Calculated properties

IrPt [P4/nmm], on the lattice of FePt / LDA (VWN) / mean density of states in a window of roughly ±0.2 eV centred on EF: 1.033 states/eV per atom / Fermi velocity averaged over the Fermi surface: 4.844 10⁵ m/s
AgP10 [No. 2] / r²SCAN+rVV10 / elastic constant C45: -2.0 GPa / elastic constant C46: 1.6 GPa / elastic constant C56: 1.9 GPa
orthorhombic PtSi(011)/cubic CsH(100) contact / r²SCAN+rVV10 with HSE06 band edges (remark: this method failed a lab check: a barrier's change between two metals on one substrate) / n-SBH: 1.20 eV / p-SBH: 2.02 eV
AuCa2Si2 [No. 71] / r2SCAN / modulus of rigidity: 41 GPa / modulus of elasticity: 101 GPa
CaO6Se2Tl2 [No. 12] / r²SCAN+rVV10 / formation energy relative to the convex hull: 38 meV/atom / cohesive energy of the solid: 4.10 eV atom⁻¹ / crystallographic density Dx: 6.11 g/cm3 / DFT+SOC formation energy: -1.391 eV atom⁻¹
CoSc2 [No. 140] / r²SCAN + SOC / magnetocrystalline anisotropy constant: -0.21 MJ/m³ / magnetocrystalline anisotropy energy: -0.075 meV per magnetic atom
CoPt5 [No. 65] / EAM (force field) (remark: without LO-TO splitting) / ω_max(Γ): 202 cm⁻¹
AuC2HgTa4 [No. 187] / PET-OMAD-S (machine-learned potential) / cell volume per atom: 14.7 A^3/atom